First-principles data

formula & space group & functional & result \\
\hline
Hf$_{2}$TiRu$_{4}$Al & No. 47 & OFR2 & unit cell volume (Z = 1) 121.3 Å³; volume per atom 15.16 Å³ \\
In$_{2}$Al$_{3}$AsSb$_{4}$ & No. 160 & r²SCAN-L & unit cell volume (hexagonal axes) 909.1 Å³; number of formula units Z 3 \\
NdCBr & No. 12 & vdW-DF-cx & unit-cell volume (12 atoms) 282.6 Å³ \\
Cu$_{2}$ZnSiS$_{4}$ & No. 7 & HSE06 hybrid DFT & unit cell volume (Z = 2) 293.3 Å³; volume per atom 18.33 Å³ \\